Simulation summary

## CuNiV4O12 (space group C2)
r²SCAN+U results
shortest V–O bond length: 1.64 Å
shortest Cu–O bond length: 1.97 Å
shortest Ni–O bond length: 1.98 Å

## Ca2MoO5 (space group C2)
r2SCAN results
shortest Mo–O bond length: 1.77 Å
shortest Ca–O bond length: 2.27 Å

## Sr2Fe2F10·H2O (space group Cmce)
r²SCAN+U results
shortest O–H bond length: 0.98 Å
shortest H–F bond length: 1.63 Å
shortest Fe–F bond length: 1.91 Å
shortest Sr–F bond length: 2.47 Å

## Rh6In5Ga (space group Cmmm)
r2SCAN results
shortest Rh–Ga bond length: 2.67 Å
shortest Rh–In bond length: 2.71 Å

## gamma2-AuZn3
r2SCAN results
d_NN(Zn–Zn): 2.57 Å
shortest Au–Zn bond length: 2.67 Å

## C10H9IO2S (space group P-1)
r²SCAN+rVV10 results
shortest C–H bond length: 1.08 Å
d_NN(C–C): 1.37 Å
shortest C–O bond length: 1.37 Å
shortest O–S bond length: 1.50 Å
shortest C–I bond length: 2.11 Å

## Y2NiSi2 (space group C2/m)
r2SCAN results
shortest Ni–Si bond length: 2.36 Å
shortest Y–Si bond length: 2.91 Å

## ScGaO3 (space group C2/c)
r2SCAN results
shortest Ga–O bond length: 1.82 Å
shortest Sc–O bond length: 2.03 Å

## C12H10Cl2N2S2 (space group P21/c)
r²SCAN+rVV10 results
shortest C–H bond length: 1.08 Å
shortest C–N bond length: 1.27 Å
d_NN(C–C): 1.37 Å
shortest C–Cl bond length: 1.71 Å
shortest C–S bond length: 1.72 Å

## Au5Ga (space group Cmmm)
r2SCAN results
shortest Au–Ga bond length: 2.82 Å
d_NN(Au–Au): 2.86 Å

## TiSbO3Cl (space group C2/m)
r²SCAN+rVV10 results
shortest Ti–O bond length: 1.87 Å
shortest Sb–O bond length: 2.03 Å
shortest Sb–Cl bond length: 2.83 Å

## MgZn6Mn12O24 (space group P1)
r²SCAN+U results
shortest Zn–O bond length: 1.85 Å
shortest Mn–O bond length: 1.89 Å
shortest Mg–O bond length: 2.03 Å

## Na2TlCrBr6 (space group R3)
r²SCAN+U+rVV10 results
shortest Cr–Br bond length: 2.53 Å
shortest Na–Br bond length: 2.87 Å
shortest Tl–Br bond length: 3.13 Å

## Pd8Pt2Sb (space group C2/m)
r2SCAN results
d_NN(Pd–Pd): 2.76 Å
shortest Pd–Pt bond length: 2.76 Å
shortest Pd–Sb bond length: 2.77 Å

## Ca2Ni3PdP4 (space group P-4m2)
r2SCAN results
shortest Ni–P bond length: 2.26 Å
shortest Pd–P bond length: 2.41 Å
shortest Ca–P bond length: 3.01 Å

## La7RhBr12 (space group R-3)
r²SCAN+rVV10 results
shortest La–Rh bond length: 2.84 Å
shortest La–Br bond length: 3.03 Å

## CeThN3H (space group P3m1)
r2SCAN results
shortest N–H bond length: 1.02 Å
shortest Ce–N bond length: 2.18 Å
shortest Th–N bond length: 2.40 Å

## LaNi2Sn2 (space group I4/mmm)
r2SCAN results
shortest Ni–Sn bond length: 2.51 Å
shortest La–Ni bond length: 3.43 Å

## Sr5C4S (space group Cm)
r²SCAN+rVV10 results
d_NN(C–C): 1.27 Å
shortest Sr–C bond length: 2.62 Å
shortest Sr–S bond length: 2.90 Å

## KCuThS3 (space group Cmcm)
r2SCAN results
shortest Cu–S bond length: 2.31 Å
shortest Th–S bond length: 2.79 Å
shortest K–S bond length: 3.23 Å

## AgCu2TeO6 (space group C2/c)
r²SCAN+U results
shortest Cu–O bond length: 1.92 Å
shortest Te–O bond length: 1.94 Å
shortest Ag–O bond length: 2.14 Å

## K3Ca2UO6 (space group C2/m)
r²SCAN+U results
shortest U–O bond length: 2.18 Å
shortest Ca–O bond length: 2.39 Å
shortest K–O bond length: 2.72 Å

## Ti3Pd12Zn (space group P4/mmm)
r2SCAN results
shortest Ti–Pd bond length: 2.66 Å
d_NN(Pd–Pd): 2.74 Å
shortest Pd–Zn bond length: 2.75 Å

## MgCrPuO6 (space group P2_1/c)
r2SCAN results
shortest Cr–O bond length: 1.72 Å
shortest Pu–O bond length: 1.88 Å
shortest Mg–O bond length: 1.99 Å

## Pr2O2Te (space group I4/mmm)
r2SCAN results
shortest Pr–O bond length: 2.37 Å
shortest Pr–Te bond length: 3.57 Å

## K4La3UTe8 (space group R-3m)
r²SCAN+rVV10 results
shortest U–Te bond length: 3.20 Å
shortest La–Te bond length: 3.23 Å
shortest K–Te bond length: 3.51 Å

## Pb2PtCl6 (space group P2_1/c)
r²SCAN+rVV10 results
shortest Pt–Cl bond length: 2.30 Å
shortest Pb–Cl bond length: 2.81 Å

## CsNaRuF6 (space group P312)
r2SCAN results
shortest Ru–F bond length: 1.93 Å
shortest Na–F bond length: 2.30 Å
shortest Cs–F bond length: 2.99 Å

## Sr2Rh3Bi4 (space group Fmmm)
r²SCAN+rVV10 results
shortest Rh–Bi bond length: 2.70 Å
shortest Sr–Rh bond length: 3.49 Å

## KAlTe2 (space group I4/mcm)
r²SCAN+rVV10 results
shortest Al–Te bond length: 2.65 Å
d_NN(K–K): 3.46 Å

## Ba2PdCu3Sn4 (space group P-4m2)
r2SCAN results
shortest Cu–Sn bond length: 2.67 Å
shortest Pd–Sn bond length: 2.67 Å
shortest Ba–Pd bond length: 3.54 Å

## La2Zn7Ga (space group P-4m2)
r2SCAN results
d_NN(Zn–Zn): 2.49 Å
shortest Zn–Ga bond length: 2.56 Å
shortest La–Zn bond length: 3.30 Å